Q: What does r2SCAN+rVV10 give for cubic Nb3Al2C(100)/rock-salt terbium monotelluride (100)?
A: The work of separation is 1.86 J/m², the shortest distance across is 2.39 Å and the contact potential is 0.61 eV.

Task: estimate the r2SCAN+rVV10 with HSE06 band edges result for P-421m BaTe3(100) on Fm-3m SrF2(110).
Answer: valence offset (film less substrate) 2.96 eV and conduction offset (film less substrate) -4.73 eV

Q: What does r2SCAN give for La8AgGa2 (space group C2/m, monoclinic)?
A: The electrons per atom (filled shells, Ga 4s) is 1.2, the band centre from the Fermi level (filled shells, Ga 4s) is -5.90 eV, the electrons per atom (filled shells, Ga 4p) is 2.1 and the band centre from the Fermi level (filled shells, Ga 4p) is -1.44 eV.

Task: estimate the r2SCAN result for Ti3FeNi2 (space group Cmmm, orthorhombic).
Answer: volume 13.4 Å³ per atom

Q: What does r2SCAN+rVV10 shifted to the HSE06 gap give for Bi4HgSeS6 (space group C2/m)?
A: The calculated onset above band gap is 0.29 eV, the onset of direct absorption at 10 per μm is 2.26 eV, the direct absorption at 589 nm is 4.2 per μm and the efficiency of an ideal solar cell 0.5 μm thick by direct absorption is 24.2 %.

Q: What does r2SCAN+rVV10 give for C12H16ClN3O2S (space group P-1, triclinic)?
A: The electron mass (at 5° from c) is 1.6 m_e and the electron mass (at 4° from a) is 4.9 m_e.

Q: What does LDA give for Hf3TiSe8 (space group R-3m, rhombohedral) (6 GPa)?
A: The density of states within about 0.4 eV of the Fermi level is 0.218 states/eV per atom.

Task: estimate the r2SCAN with HSE06 band edges result for N at the S position in CuIn2PS2 (space group I-4m2, tetragonal) (remark: further charges may be stable).
Answer: transition level above valence band (0/-1) 0.49 eV and transition level below conduction band (0/-1) 0.49 eV

Task: estimate the r2SCAN+rVV10 shifted to the HSE06 gap result for Rb2PbRhCl8 (space group P-1, triclinic).
Answer: refractive index at 589 nm (at 8° from b) 1.21, refractive index at 589 nm (at 13° from a) 1.98 and refractive index at 589 nm (at 26° from c) 2.10

Q: What does r2SCAN give for CaMgInSn (space group Pmmm, orthorhombic)?
A: The interband ε2 (0.5 eV) is 36, the interband ε2 (0.75 eV) is 43, the interband ε2 (1 eV) is 54, the interband ε2 (1.25 eV) is 40, the interband ε2 (1.5 eV) is 26 and the interband ε2 (2 eV) is 16.

Task: estimate the HSE06 result for H5As3O10 (space group P-1, triclinic).
Answer: electronic permittivity 2.82, refractive index 1.68, birefringence 0.074, reflectance below the gap 0.064 and electronic polarisability 16.1 Å³ per formula unit

Q: What does r2SCAN+D3 give for Zn2MoO4(SeO3) (space group P21) (remark: D3 may have made this false)?
A: The calculated band gap is 4.12 eV.

Task: estimate the r2SCAN result for Ba3PdCu (space group P21/m, monoclinic).
Answer: absorption of a small sphere in water (400 to 700 nm) 29 μm²/μm³ and absorption of a small sphere in water (700 to 1350 nm) 7.7 μm²/μm³

Task: estimate the r2SCAN result for Sr2Mg6In3 (space group P-62m, hexagonal).
Answer: field gradient Vzz (Sr) -0.43 ×10²¹ V/m², field gradient's asymmetry (Sr) 0.00, quadrupole coupling size (Sr) 3.15 MHz, highest NQR line (Sr) 0.525 MHz, field gradient Vzz (In) 4.40 ×10²¹ V/m² and field gradient's asymmetry (In) 0.62

Task: estimate the r2SCAN result for Ba3Sr2CaPd3Ag3 (space group C2) (+2% biaxial strain in the (100) plane, other dimensions held).
Answer: calculated band gap 0.00 eV

Q: What does r2SCAN+rVV10 give for Cs2Ac2HfS6 (space group C2/m, monoclinic)?
A: The field gradient Vzz (Cs) is -10.9 ×10²¹ V/m², the field gradient's asymmetry (Cs) is 0.22, the quadrupole coupling size (Cs) is 0.904 MHz, the highest NQR line (Cs) is 0.193 MHz, the field gradient Vzz (Ac) is 19.7 ×10²¹ V/m² and the field gradient's asymmetry (Ac) is 0.14.

Q: What does r2SCAN give for Cs3ScTa2O8 (space group P-3m1, trigonal)?
A: The formation energy is -2.87 eV per atom.

Task: estimate the r2SCAN+rVV10 result for Ca2LaAgTe4 (space group P2/m, monoclinic).
Answer: bulk over shear modulus 2.14, longitudinal sound speed 3.68 km/s, transverse sound speed 1.97 km/s, mean sound speed 2.20 km/s, Debye temperature 207 K and minimum lattice thermal conductivity 0.42 W/(m K)

Q: What does r2SCAN+rVV10 give for CsZn2TlSb2 (space group P-3m1, trigonal)?
A: The energy above hull is 23 meV/atom, the cohesive energy is 2.29 eV/atom, the density is 6.15 g/cm³ and the formation energy with spin-orbit coupling is -0.254 eV/atom.

Task: estimate the HSE06 result for Cu at the Sn position in a-Sn–O (33.3 at.% Sn and 66.7 at.% O) (remark: this method missed its lab check; a learned potential made the glass).
Answer: standard deviation over sites of the vertical level above valence band (charge -2 to -1) 0.23 eV

Q: What does r2SCAN give for monoclinic AlNbO4 (biaxially strained by +1% in the (001) plane) (remark: without LO-TO splitting)?
A: The highest zone-center phonon is 934 cm⁻¹.

Task: estimate the r2SCAN+rVV10 result for Sr2ScInSe5 (space group Cmc21, orthorhombic).
Answer: energy above hull 18 meV/atom, cohesive energy 4.50 eV/atom and density 5.09 g/cm³

Q: What does HSE06 give for Cu4P3S4 (space group P-1, triclinic) (biaxially strained by -2.4% in the (001) plane)?
A: The calculated band gap is 2.02 eV.

Task: estimate the PBEsol result for the (110) surface of MgHfZrZn (space group P4mm) (10.9 Å film).
Answer: calculated band gap 0.00 eV

Task: estimate the HSE06 result for CdHg2Zn2O5 (space group R3m, rhombohedral).
Answer: calculated band gap 0.46 eV

Q: What does r2SCAN+U+rVV10 give for LiAgFeBr5 (space group C2/c)?
A: The calculated band gap is 1.66 eV.

Task: estimate the r2SCAN+rVV10 result for C3H5N3O2 (space group Pna21, orthorhombic).
Answer: electron effective mass 6.40 electron masses

Q: What does PET-OMat-S (machine-learned potential) give for Cs5AgO2Te (space group P4/mmm, tetragonal)?
A: The volume is 40.8 Å³ per atom.

Task: estimate the LDA result for Cr2CdC (space group Cm) (spins parallel) (remark: doubtful).
Answer: volume 11.7 Å³ per atom

Q: What does HSE06 give for Zr4PtNi (space group P4/mmm, tetragonal)?
A: The density of states within about 0.4 eV of the Fermi level is 0.530 states/eV per atom.

Task: estimate the r2SCAN result for TaMo2B2 (space group P4/mbm, tetragonal).
Answer: field gradient Vzz (Ta) -7.32 ×10²¹ V/m², field gradient's asymmetry (Ta) 0.00, quadrupole coupling size (Ta) 561 MHz, highest NQR line (Ta) 120 MHz, field gradient Vzz (Mo) -3.16 ×10²¹ V/m² and field gradient's asymmetry (Mo) 0.07

Q: What does revPBE0 give for Mg3BN3 (space group P4/mmm) (+3% biaxial strain in the (001) plane, other dimensions held)?
A: The calculated band gap is 1.82 eV.